formula & space group & system & theory & remark & result \\
\hline
CuAlP₂S₆ & R3 & T/K = 300 & r2SCAN+rVV10 & - & κ_L 4.9 W/(m K); lattice thermal conductivity κ_l in the absence of isotopic disorder 4.9 W/(m K); lattice thermal conductivity at a grain size of 100 nm 2.8 W/(m K); lattice heat diffusivity 2.8 mm²/s; constant-volume heat capacity 1.76 MJ/(m³ K); heat-capacity-weighted anharmonic linewidth (% of frequency) 1.9 \\
AgF3 & P6122 & - & r²SCAN & - & shear modulus 14.4 GPa; tensile modulus 38.3 GPa; Poisson's ratio 0.33; D_calc 4.86 g/cm3; bulk modulus B 35.7 GPa; universal anisotropic index 1.1 \\
AuSbSe & Pmn21 & - & r2SCAN+rVV10 & - & avg. Bader vol. (Au) 24.0 Å^3; avg. Bader vol. (Sb) 25.7 Å^3; avg. Bader vol. (Se) 27.1 Å^3 \\
TiAl₂Ge & I4/mmm & - & r²SCAN & - & bare intraband plasma frequency ħω_p 3.51 eV; smallest eigenvalue of the unscreened plasma frequency tensor 3.35 eV; lowest plasmon frequency 17.54 eV; solar absorptance of an opaque sample 42 %; T_vis of a 10 nm film 14 %; hyperbolic window width 0.00 eV \\
Na₃CrCl₆ & P3̄1c & - & r2SCAN+U and HSE06 & - & maximum polar LO phonon wavenumber 350 cm^-1 \\
RuCo₂Ni₂Al₅ & R3m & - & GGA-PBEsol & - & net spin moment 0.13 μB per atom \\
Ti4GeN3 & P63/mmc & j: 0.0, double counting: following, bands: pbesol, kelvin: 600 & PBEsol+DMFT at 600 K with J = 0 eV, paramagnetic & - & charge gap of the paramagnetic DMFT solution 0.0 eV; DFT+DMFT mass enhancement factor 1.16; electronic specific heat coefficient γ per formula unit from dynamical mean-field theory 10.9 mJ/(mol K²); max. long-lived local moment m_z (DMFT, PM phase) 0.07 μB; max. local √⟨m_z²⟩ (DMFT) 1.443 μB \\
Au₄In₂Bi₃ & C2/m & - & r2SCAN+rVV10 & - & main component V_zz of the EFG tensor at In 9.98 ×10²¹ V/m²; η_Q(In) 0.31; magnitude of C_Q(In) 186 MHz; maximum indium nuclear quadrupole resonance (NQR) frequency 30.8 MHz \\
Zr4CuInC2 & P-6m2 & - & r²SCAN & - & wavelength at the reflectance minimum 570 nm; reflectance R(λ_dip) 38 % \\
BaSrLaBiO₆ & P1̄ & - & r²SCAN & - & static relative permittivity 21.9 \\
Mo8Ga40C & R-3 & - & r²SCAN & - & number of 4d electrons per molybdenum atom in filled states 5.7; normalized first moment of the occupied Mo 4d projected density of states about E_F -2.84 eV; number of 4s electrons per gallium atom in filled states 1.1; normalized first moment of the occupied Ga 4s projected density of states about E_F -6.57 eV; number of 4p electrons per gallium atom in filled states 1.9; normalized first moment of the occupied Ga 4p projected density of states about E_F -4.18 eV \\
Mg₃Se₂S & Immm & - & r²SCAN & - & maximum polar LO phonon wavenumber 355 cm^-1 \\
AlInGa2O6 & Cm & - & rVV10 & - & bulk elastic modulus 80 GPa \\
amorphous La54Y24Al22 oxynitride with 39% N & - & - & r2SCAN+rVV10 & a learned potential made the glass & harmonic lattice specific heat C_V at 100 K 0.177 J g⁻¹ K⁻¹; harmonic lattice specific heat C_V at 150 K 0.252 J g⁻¹ K⁻¹; harmonic lattice specific heat C_V at 200 K 0.307 J g⁻¹ K⁻¹; harmonic lattice specific heat C_V at 250 K 0.345 J g⁻¹ K⁻¹; harmonic lattice specific heat C_V at 300 K 0.372 J g⁻¹ K⁻¹; harmonic lattice specific heat C_V at 400 K 0.405 J g⁻¹ K⁻¹ \\
TiTa₂NbB₄ & Pmm2 & - & r²SCAN & - & imaginary part of the dielectric constant due to interband transitions at 0.5 eV 36; imaginary part of the dielectric constant due to interband transitions at 0.75 eV 32; imaginary part of the dielectric constant due to interband transitions at 1 eV 33; imaginary part of the dielectric constant due to interband transitions at 1.25 eV 30; imaginary part of the dielectric constant due to interband transitions at 1.5 eV 27; imaginary part of the dielectric constant due to interband transitions at 2 eV 19 \\
Ba₂Mg₃Pd₂ & C2/m & - & r²SCAN & - & bulk elastic modulus 36 GPa \\
wurtzite-stannite Li₂CdGeS₄ & - & - & r²SCAN & signs depend on the cell's orientation & NLO coefficient d33 10.7 pm/V; NLO coefficient d32 -4.86 pm/V; NLO coefficient d31 -4.18 pm/V \\
Fr2LiSbCl6 & Fm-3m & - & r2SCAN+rVV10 & - & heat of formation -1.84 eV/atom \\
cubic VH₂(111)/trigonal SrGeTeO₆(0001) stack & - & - & r2SCAN+rVV10 & this method failed a lab check: work of separation & interface separation energy 0.315 J/m2 \\
Sr₂MnZnO₂S₂ & P3m1 & - & GGA-PBEsol & doubtful: the result may have an error that comes from the set-up or the analysis & strong-absorption edge at α = 10 × 10⁴ cm⁻¹ 3.046 eV \\
AgZnScF6 & P-31c & - & r²SCAN & - & computed smallest valence-to-conduction band separation at the same k-point 3.18 eV \\
La₃Mg₄Si₄ & Immm & - & r²SCAN & - & D(E_F) 0.47 per eV per atom \\
PbHS & P2₁/c & - & HSE & - & computed smallest valence-to-conduction band separation at the same k-point 2.42 eV; computed fundamental gap including spin–orbit effects 1.96 eV; computed smallest same-k valence-to-conduction gap with SOC 1.99 eV \\
L12 MnNi3 & Pm-3m & - & MACE-MPA-0 (machine-learned potential) & - & wavenumber of the lowest-lying optical phonon at the Brillouin zone centre (negative if imaginary) 192.2 cm^-1 \\
P4/nmm WO3(001) on I-42d ZnGeP2(100) & - & - & r2SCAN+rVV10 & - & interface separation energy 0.71 J/m2; closest atomic contact across the interface 1.54 Å; interface dipole 1.85 eV \\
TaN & I41md & (110) surface, 5.1 Å film & r²SCAN & - & surface EA 2.79 eV \\
SrMnS₂ & Cmcm & - & r²SCAN & - & energy above the ground-state hull 32 meV/atom; cohesive energy of the solid 4.49 eV/atom; D_calc 3.68 g/cm3 \\
smithsonite (zinc carbonate) & R3̄c & - & r²SCAN & - & Fröhlich α (electrons) 2.91; electron polaron binding energy E_p 171 meV; polaronic electron mass 1.3 m_e; hole Fröhlich coupling constant 5.16; h⁺ polaron binding energy 315 meV; ⟨ħω_LO⟩ 57 meV \\
Hf3TaAl2C2 & P-3m1 & - & vdW-DF2 & - & computed band-gap energy 0.00 eV \\
ordered Ba₀.₇₅Ca₀.₂₅Se & Cmmm & - & r2SCAN+rVV10 & - & splitting of the top two valence bands 0.00 eV \\
C12H8F2N2 & P21/c & - & r2SCAN+rVV10 & - & heat of formation -0.10 eV/atom \\
La₁₂Rh₆In & Im3̄ & - & r²SCAN & - & number of interstitial electrons per formula unit 0.50 \\